Calculated properties

monoclinic copper manganese oxide Cu2Mn3O8 in C2/m
functional: r2SCAN+U
rms displacement of Cu along the a axis at 298 K: 0.068 Å
u_rms(Cu) along b at 298 K: 0.066 Å
u_rms,∥c(Cu, 298 K): 0.080 Å
rms displacement of Mn along the a axis at 298 K: 0.064 Å
u_rms(Mn) along b at 298 K: 0.053 Å
u_rms,∥c(Mn, 298 K): 0.055 Å

Lu0.125Ga1.875O3 in C2/m, substitutionally disordered alloy
functional: r²SCAN
mean separation between nearest-neighbor gallium and oxygen atoms: 1.94 Å
mean separation between nearest-neighbor lutetium and oxygen atoms: 2.12 Å